Calculated properties

| Compound | Space group | Method | Result |
|---|---|---|---|
| BaZnOTe | P63mc | r2SCAN+rVV10 and r2SCAN | largest longitudinal e 0.33 C/m²; largest longitudinal d 8.0 pC/N; largest shear d 9.8 pC/N; size of hydrostatic d 1.8 pC/N; largest longitudinal g 92.8 mV m/N; largest thickness coupling k2 2.0 % |
| LaIrIn4 | Cmcm | DFT-r2SCAN | electrons per atom (filled shells, In 5s) 1.1; band centre from the Fermi level (filled shells, In 5s) -5.63 eV; electrons per atom (filled shells, In 5p) 1.9; band centre from the Fermi level (filled shells, In 5p) -3.07 eV |